Q: What does r2SCAN+U give for MnSbO4 [Cmmm] (temperature: 300 K)?
A: The median velocity of phonons carrying heat along the worst-conducting direction is 2.2 km s⁻¹ and the median lifetime of heat-carrying phonons along the direction of lowest thermal conductivity is 17 ps.

Task: estimate the r2SCAN+rVV10 result for Rb6ScSe4 [P63mc].
Answer: interstitial electron count per f.u. 0.23

Task: estimate the DFT-r2SCAN result for CaMg10Ag2 [Fmmm].
Answer: spectral extent of optical hyperbolicity 0.00 eV and mean interband ε″ (800–2500 nm) 49

Q: What does r2SCAN+rVV10 give for amorphous Al53B47 oxide (remark: a learned potential made the glass)?
A: The mass density (ρ) is 2.643 g/cm3, the modulus of elasticity is 98.194 GPa, the average cation coordination is 3.925, the average nearest-neighbor bond length is 1.661 Å and the energy of formation from the elements is -2.880 eV/atom.

Task: estimate the DFT-r2SCAN result for LiZn2GaS4 [I-42m] (under an applied pressure of 15 GPa).
Answer: static dielectric constant κ 7.1

Task: estimate the DFT-r2SCAN result for TaRe2Mn [Fm-3m].
Answer: calculated density 16.74 g/cm3, energy relative to competing phases 163 meV per atom, cohesive energy 6.67 eV/atom and DOS(EF) 0.65 per eV per atom

Q: What does r2SCAN+U+rVV10 give for CsVSbI6 [P312]?
A: The hole eff. mass (ab plane) is 14 m_0 and the hole effective mass along the c axis is 32 m_0.

Task: estimate the r2SCAN+rVV10 result for YScSe3 [C2/m].
Answer: elastic stiffness constant C11 97.8 GPa, elastic stiffness constant C12 26.0 GPa, elastic stiffness constant C13 26.4 GPa, elastic stiffness constant C22 102 GPa, elastic stiffness constant C23 33.1 GPa and elastic stiffness constant C33 87.8 GPa

Q: What does DFT-r2SCAN give for a film of TiSi on AlGaSb2(110)?
A: The specific interface energy γi is 0.98 J/m².

Task: estimate the r2SCAN+SOC result for a bromine substitutional on sulfur (Br_S) in Ag3SbS2Se2 [C2] (sublattice concentration 1/8) (remark: doubtful: it includes the strain energy of another functional's geometry).
Answer: substitutional energy -0.29 eV

Q: What does PET-OMAD-S (machine-learned potential) give for NaYW2O8 [I-4] (lattice parameters set to NaBiW2O8 values)?
A: The frequency of the lowest Γ-point optical mode (negative values denote imaginary frequencies) is 74.20 1/cm.

Task: estimate the r2SCAN+rVV10 result for Cs2RuCl6 [Fm-3m].
Answer: mean atoms-in-molecules (AIM) basin volume for Cs 34.6 Å³, mean atoms-in-molecules (AIM) basin volume for Ru 12.5 Å³ and mean atoms-in-molecules (AIM) basin volume for Cl 29.3 Å³

Task: estimate the DFT-r2SCAN result for V2CoIr9 [P4/mmm].
Answer: maximum local spin magnetic moment μ_spin within a sphere 2.12 Bohr magnetons

Task: estimate the r2SCAN+rVV10 result for amorphous Ge32Sb15Se28Te25 (remark: a learned potential made the glass).
Answer: mass density (ρ) 5.30 g/cm3

Q: What does DFT-PBEsol give for WIr5 [Amm2]?
A: The electronic DOS in a window of about ±0.2 eV centered on the Fermi energy is 0.780 states/eV per atom.

Task: estimate the DFT-r2SCAN result for TaTiVSi6 [Fmm2].
Answer: electronic DOS in a window of about ±0.2 eV centered on the Fermi energy 0.415 states/eV per atom